Calculated properties

DFT-r2SCAN run on W2MoAl (Ama2) finished: ħω_p = 4.43 eV, root-mean-square Fermi velocity = 5.13 ×10⁵ m/s, resistivity–mean free path product (ρλ) = 13.4 ×10⁻¹⁶ Ω m², smallest intraband plasma frequency = 4.20 eV, Drude plasma energy (maximum over directions) = 4.54 eV, electrical resistivity times electron mean free path (ρ·λ) for transport along the best axis = 12.8 ×10⁻¹⁶ Ω m²
r²SCAN+rVV10 run on monoclinic La6GeTe5 (C2/m) finished: ħω_p = 3.56 eV, root-mean-square Fermi velocity = 5.63 ×10⁵ m/s, resistivity–mean free path product (ρλ) = 22.6 ×10⁻¹⁶ Ω m², smallest intraband plasma frequency = 3.45 eV, Drude plasma energy (maximum over directions) = 3.65 eV, electrical resistivity times electron mean free path (ρ·λ) for transport along the best axis = 21.4 ×10⁻¹⁶ Ω m²
DFT-r2SCAN run on orthorhombic NiPd14Ga (Amm2) finished: ħω_p = 3.87 eV, root-mean-square Fermi velocity = 2.81 ×10⁵ m/s, resistivity–mean free path product (ρλ) = 11.5 ×10⁻¹⁶ Ω m², smallest intraband plasma frequency = 3.03 eV, Drude plasma energy (maximum over directions) = 4.55 eV, electrical resistivity times electron mean free path (ρ·λ) for transport along the best axis = 8.33 ×10⁻¹⁶ Ω m²
DFT-r2SCAN run on RuRh4Pt5 (P4/mmm) finished: ħω_p = 7.01 eV, root-mean-square Fermi velocity = 4.27 ×10⁵ m/s, resistivity–mean free path product (ρλ) = 4.76 ×10⁻¹⁶ Ω m², smallest intraband plasma frequency = 6.39 eV, Drude plasma energy (maximum over directions) = 7.30 eV, electrical resistivity times electron mean free path (ρ·λ) for transport along the best axis = 4.26 ×10⁻¹⁶ Ω m²
r²SCAN+U run on monoclinic NiPt2O2(AsO4) (C2/c) finished: ħω_p = 0.54 eV, root-mean-square Fermi velocity = 1.22 ×10⁵ m/s, resistivity–mean free path product (ρλ) = 219 ×10⁻¹⁶ Ω m², smallest intraband plasma frequency = 0.43 eV, Drude plasma energy (maximum over directions) = 0.68 eV, electrical resistivity times electron mean free path (ρ·λ) for transport along the best axis = 147 ×10⁻¹⁶ Ω m²
DFT-r2SCAN run on tetragonal Sr4Mg (I4/mmm) finished: ħω_p = 3.13 eV, root-mean-square Fermi velocity = 4.28 ×10⁵ m/s, resistivity–mean free path product (ρλ) = 24.5 ×10⁻¹⁶ Ω m², smallest intraband plasma frequency = 2.59 eV, Drude plasma energy (maximum over directions) = 3.36 eV, electrical resistivity times electron mean free path (ρ·λ) for transport along the best axis = 21.6 ×10⁻¹⁶ Ω m²
DFT-r2SCAN run on Mg7Zr (P-6m2) finished: ħω_p = 4.08 eV, root-mean-square Fermi velocity = 5.03 ×10⁵ m/s, resistivity–mean free path product (ρλ) = 16.4 ×10⁻¹⁶ Ω m², smallest intraband plasma frequency = 3.91 eV, Drude plasma energy (maximum over directions) = 4.16 eV, electrical resistivity times electron mean free path (ρ·λ) for transport along the best axis = 16.2 ×10⁻¹⁶ Ω m²
DFT-r2SCAN run on Sc3Ga3Si (Imm2) finished: ħω_p = 3.28 eV, root-mean-square Fermi velocity = 3.79 ×10⁵ m/s, resistivity–mean free path product (ρλ) = 18.5 ×10⁻¹⁶ Ω m², smallest intraband plasma frequency = 2.94 eV, Drude plasma energy (maximum over directions) = 3.76 eV, electrical resistivity times electron mean free path (ρ·λ) for transport along the best axis = 14.3 ×10⁻¹⁶ Ω m²